Calculated properties

tetragonal Cr1 W4 (space group I4/m) by PBEsol -> conventional cell volume (Z = 2) 148.7 Å³
hexagonal Hf1 N2 W1 (space group P-6m2) by PBE -> conventional cell volume 44.37 Å³, number of formula units Z 1
triclinic C3 Ir1 Zn4 (space group P-1) by r2SCAN -> conventional cell volume (Z = 8) 802.6 Å³
Sc7Sn3C2 (space group Cmmm) by r2SCAN -> conventional cell volume (24 atoms) 464.6 Å³
SrFeCO2 (space group P4/mmm) by CHGNet 0.3.0 (machine-learned potential) -> conventional cell volume (Z = 1) 60.55 Å³, volume per atom 12.11 Å³
hexagonal In2 Sn1 (space group P63/mmc) by TM -> conventional cell volume (6 atoms) 152.7 Å³
orthorhombic yttrium orthoaluminate (space group Pnma) by rVV10 -> conventional cell volume (20 atoms) 211.0 Å³
tetragonal As4 K1 La1 Mn4 (space group P4/mmm) by r2SCAN -> conventional cell volume (10 atoms) 220.7 Å³
monoclinic Al4 Bi1 In1 Sb4 (space group Cm) by r2SCAN -> conventional cell volume (Z = 2) 620.9 Å³
Y2Pt3Pd3 (space group Pmmm) by rMS-RPBEl -> conventional cell volume (Z = 1) 136.6 Å³
tetragonal Mg1 Ni1 O2 (space group I41/amd) by HSE06 -> conventional cell volume 146.4 Å³, number of formula units Z 4
orthorhombic Ag1 I3 Pb1 (space group Cmcm) by PBEsol -> conventional cell volume (20 atoms) 691.6 Å³
orthorhombic Al2 Ca1 Se4 (space group Imma) by r2SCAN -> conventional cell volume (Z = 8) 1420 Å³
orthorhombic Al3 Cd1 Sb3 Te1 (space group Pmm2) by r2SCAN -> conventional cell volume (Z = 1) 245.7 Å³
monoclinic Ag1 Te6 Th2 Y1 (space group C2/m) by r2SCAN+D4 -> conventional cell volume (40 atoms) 1468 Å³, volume per atom 36.71 Å³
rocksalt thallium bromide (space group Fm-3m) by PBE -> conventional cell volume 310.4 Å³, number of atoms in the cell 8
rhombohedral As1 Br1 Ca2 (space group R-3m) by PET-OMAD-S (machine-learned potential) -> conventional cell volume (hexagonal axes, Z = 3) 328.2 Å³
monoclinic Ba1 Cu1 La1 S3 (space group P21/m) by MACE-MPA-0 (machine-learned potential) -> conventional cell volume (12 atoms) 322.2 Å³
orthorhombic Mg4 S1 Se2 Te1 (space group Aem2) by BLYP -> conventional cell volume 910.3 Å³, number of atoms in the cell 32
PbNb6Te8 (space group P-3) by r2SCAN -> conventional cell volume (Z = 1) 369.8 Å³
tetragonal Ag1 C1 Sc3 (space group I4/mcm) by r2SCAN -> conventional cell volume 364.4 Å³, number of formula units Z 4
rhombohedral Hf2 N5 V1 Zr2 (space group R-3m) by PBEsol -> conventional cell volume (hexagonal axes) 329.3 Å³, number of formula units Z 3, volume per atom 10.98 Å³
monoclinic Cu1 O2 Rb3 (space group P21/c) by PET-MAD-S 1.6 (machine-learned potential) -> conventional cell volume 564.9 Å³, number of formula units Z 4
orthorhombic Au3 La1 Pt1 (space group Imm2) by PBEsol -> conventional cell volume 203.9 Å³, number of formula units Z 2
AlSb (space group F-43m) by PET-OMAD-S+D3(BJ) (machine-learned potential) -> conventional cell volume 225.6 Å³, number of formula units Z 4
trigonal Au2 Pt1 (space group P-3m1) by r2SCAN+D4 -> conventional cell volume (Z = 1) 49.50 Å³
W2Ni (space group I4/mmm) by PBE -> conventional cell volume 87.17 Å³, number of formula units Z 2
tetragonal Cl1 H1 Hg1 (space group P4/nmm) by r2SCAN+D4 -> conventional cell volume 141.2 Å³, number of atoms in the cell 6, volume per atom 23.54 Å³
ZnCu3S4 (space group P-43m) by HSE06 -> conventional cell volume 144.7 Å³, number of atoms in the cell 8
orthorhombic La1 Pd4 Zn1 (space group Cmmm) by r2SCAN -> conventional cell volume 217.5 Å³, number of atoms in the cell 12
chalcopyrite BeCN2 by HSE03 -> conventional cell volume (16 atoms) 96.58 Å³, volume per atom 6.037 Å³
orthorhombic Hg1 Mg1 Se1 Te1 (space group Pmm2) by PBEsol -> conventional cell volume (4 atoms) 122.4 Å³